When Bi2TlCs3 (space group Ibam) is calculated with r²SCAN+rVV10, the elastic tensor component C44 is 3.4 GPa, the elastic tensor component C55 is 8.1 GPa and the elastic tensor component C66 is 4.7 GPa.